First-principles data

Calculations on tetragonal MoCo2NiAl2 (I4mm, no. 107) with HSE12 (remark: doubtful: it relaxed to a cell whose proportions differ from the given one's by over 8%) yield a volume of the unit cell of 300.3 Å³, a number of formula units Z of 4 and a volume per atom of 12.51 Å³.
Calculations on Ti3Pt3GeSi2 (P-6) with MACE-MPA-0+D3(BJ) (machine-learned potential) yield a volume of the unit cell of 131.7 Å³ and a number of formula units Z of 1.
With HSE12, we obtain for tetragonal CuNb2Sb3 (P-4m2, no. 115) a volume of the unit cell (6 atoms) of 116.8 Å³ and a volume per atom of 19.46 Å³.
With r²SCAN, we obtain for fluorite-type PtGa2 (Fm-3m) a volume of the unit cell (Z = 4) of 209.0 Å³ and a volume per atom of 17.42 Å³.
Calculations on baddeleyite TiO2 with r²SCAN yield a volume of the unit cell (12 atoms) of 116.1 Å³.
Calculations on trigonal Li2NiS2 (P-3m1, no. 164) with r2SCAN+rVV10 yield a volume of the unit cell (Z = 1) of 72.00 Å³ and a volume per atom of 14.40 Å³.
Calculations on cubic Cr3CuC (Pm-3m, no. 221) with PBEsol yield a volume of the unit cell of 53.73 Å³ and a number of formula units Z of 1.
Calculations on TlCdSbCl6 (P312) with HSE06 yield a volume of the unit cell of 293.5 Å³ and a number of atoms in the cell of 9.
Calculations on tetragonal Cu4Si (I4/m, no. 87) with r²SCAN yield a volume of the unit cell (Z = 2) of 115.5 Å³.
Calculations on YS2 (Immm) with r²SCAN yield a volume of the unit cell of 272.4 Å³, a number of formula units Z of 4 and a volume per atom of 22.70 Å³.
With PBE+D3(BJ), we obtain for monoclinic PtNiO4 (C2/m, no. 12) a volume of the unit cell (Z = 2) of 134.6 Å³ and a volume per atom of 11.21 Å³.
Calculations on orthorhombic NaLaTi2O6 (Amm2, no. 38) with SevenNet-0+D3(BJ) (machine-learned potential) yield a volume of the unit cell of 234.7 Å³ and a number of formula units Z of 2.
Calculations on rhombohedral Bi (R-3m) with PBE yield a volume of the unit cell (hexagonal axes) of 219.4 Å³ and a number of atoms in the cell of 6.
With EAM (force field), we obtain for β-CoAl a volume of the unit cell of 21.88 Å³, a number of atoms in the cell of 2 and a volume per atom of 10.94 Å³.
Calculations on orthorhombic CuIn2AsTe2 (F222, no. 22) with PBEsol (remark: doubtful: it relaxed to a cell whose proportions differ from the given one's by over 8%) yield a volume of the unit cell of 700.7 Å³ and a number of formula units Z of 4.
Calculations on orthorhombic Al5NAs4 (Imm2, no. 44) with MACE-MPA-0 (machine-learned potential) yield a volume of the unit cell of 407.1 Å³ and a number of atoms in the cell of 20.
Calculations on trigonal AlAsSiSe (P3m1, no. 156) with PET-OMat-S+D3(BJ) (machine-learned potential) yield a volume of the unit cell (Z = 1) of 92.85 Å³ and a volume per atom of 23.21 Å³.
With rev-vdW-DF2, we obtain for hexagonal Al2NP (P-6m2, no. 187) a volume of the unit cell of 66.73 Å³, a number of formula units Z of 1 and a volume per atom of 16.68 Å³.
With revPBE, we obtain for orthorhombic SnSi3 (Pmma, no. 51) a volume of the unit cell of 193.9 Å³ and a number of formula units Z of 2.
With LDA, we obtain for orthorhombic AgPdO2 (Pmmm, no. 47) a volume of the unit cell of 52.01 Å³, a number of atoms in the cell of 4 and a volume per atom of 13.00 Å³.
Calculations on Na3Mn2PuO6 (C2/m) with r2SCAN+U yield a volume of the unit cell of 295.9 Å³ and a number of atoms in the cell of 24.
With r²SCAN, we obtain for trigonal BaPbHgF6 (P3m1, no. 156) a volume of the unit cell of 153.9 Å³, a number of formula units Z of 1 and a volume per atom of 17.10 Å³.
With HSE06, we obtain for monoclinic Mg15Zn4O19 (C2/m, no. 12) a volume of the unit cell of 712.9 Å³ and a number of formula units Z of 2.
With HSE06, we obtain for tetragonal Cs2MoOBr5 (I4mm, no. 107) a volume of the unit cell of 651.4 Å³ and a number of formula units Z of 2.
With r²SCAN, we obtain for monoclinic Ca8PtAg2 (Cm, no. 8) a volume of the unit cell (22 atoms) of 723.8 Å³.
Calculations on La5Pt2Al3 (Cmcm) with r²SCAN yield a volume of the unit cell of 1088 Å³ and a number of formula units Z of 4.
Calculations on monoclinic MnNiSi2 (P21, no. 4) with r²SCAN yield a volume of the unit cell (Z = 2) of 90.08 Å³.
With PBE, we obtain for cubic K2NaMoF6 (Fm-3m, no. 225) a volume of the unit cell (40 atoms) of 646.4 Å³.
Calculations on tetragonal CaAg2SiTe4 (I-42m, no. 121) with PBEsol yield a volume of the unit cell (16 atoms) of 509.5 Å³.
With LDA, we obtain for triclinic BeAg2GeTe3Se (P1, no. 1) a volume of the unit cell (8 atoms) of 203.5 Å³.
Calculations on orthorhombic K2TaNbO6 (Imm2, no. 44) with MACE-MPA-0 (machine-learned potential) yield a volume of the unit cell of 268.1 Å³ and a number of formula units Z of 2.
With AM05, we obtain for cubic MgScCuSn (F-43m, no. 216) a volume of the unit cell of 300.7 Å³ and a number of atoms in the cell of 16.